First-principles data

PET-OMAD-S (machine-learned potential) gives SiGe3O8 [Immm] an average linear thermal expansion coefficient at 300 K of 5.625 ppm/°C, a Grüneisen coefficient at a temperature of 300 K of 1.261, a heat capacity at 300 K under constant pressure of 201.4 J/(mol K) and a standard entropy at 298.15 K of 153.5 J/(mol K). PBE gives molybdenum (Mo) [Im-3m] (at 2.5 gigapascals) an average linear thermal expansion coefficient at 300 K of 5.130 ppm/°C, a Grüneisen coefficient at a temperature of 300 K of 1.664, a heat capacity at 300 K under constant pressure of 23.88 J/(mol K) and a standard entropy at 298.15 K of 29.19 J/(mol K). In experiments on Mo (Im-3m) at ambient pressure, the Grüneisen parameter is 1.63 (298 K, heat capacity taken from Debye model, expansion and bulk modulus). In experiments on Mo (bcc, Im-3m) at ambient pressure, the linear thermal expansion coefficient is 5 10⁻⁶/K (273 to 373 K) and the heat capacity is 24.5 J/(mol K) (293 K). In experiments on Mo (cubic, Im-3m) at ambient pressure, the standard entropy is 29 J/(mol K) (298 K).